DFT results

Calculations on tetragonal LiYS<sub>2</sub> in P4/mmm with HSE06 hybrid DFT yield a unit cell volume of 80.60 Å³ and a number of atoms in the cell of 4.
Calculations on YZn3GaBi4 in P1 with r²SCAN+rVV10 yield a unit cell volume of 1846 Å³ and a number of atoms in the cell of 72.
With EAM (force field), we obtain for B2 WMo in Pm-3m a unit cell volume of 31.80 Å³, a number of formula units Z of 1 and a volume per atom of 15.90 Å³.
With PBEsol+D3(BJ), we obtain for InBi in P63mc a unit cell volume (Z = 2) of 145.0 Å³.
With r²SCAN+rVV10, we obtain for trigonal Rh(CO<sub>2</sub>)(CO<sub>3</sub>) in P3 a unit cell volume (48 atoms) of 625.9 Å³ and a volume per atom of 13.04 Å³.
Calculations on orthorhombic yttrium(III) sulfide (Y<sub>2</sub>S<sub>3</sub>) in Fddd with r²SCAN+rVV10 yield a unit cell volume (80 atoms) of 2055 Å³ and a volume per atom of 25.69 Å³.
With r²SCAN+rVV10, we obtain for LiBO2 in I-42m a unit cell volume (Z = 8) of 419.2 Å³ and a volume per atom of 13.10 Å³.
With r²SCAN+rVV10, we obtain for rhombohedral CdGaSbSe in R3m a unit cell volume (hexagonal axes, 12 atoms) of 340.9 Å³.
Calculations on In in I4/mmm with WC yield a unit cell volume (2 atoms) of 52.69 Å³ and a volume per atom of 26.34 Å³.
Calculations on NaMn2O3 in R-3m with PBE+U yield a unit cell volume (hexagonal axes, 36 atoms) of 546.8 Å³.
With r2SCAN meta-GGA, we obtain for monoclinic InAl<sub>2</sub>PSb<sub>2</sub> in Cm a unit cell volume of 333.5 Å³ and a number of atoms in the cell of 12.
With r2SCAN meta-GGA, we obtain for tetragonal ErPSe<sub>4</sub> in I4<sub>1</sub>/acd a unit cell volume of 2513 Å³ and a number of formula units Z of 16.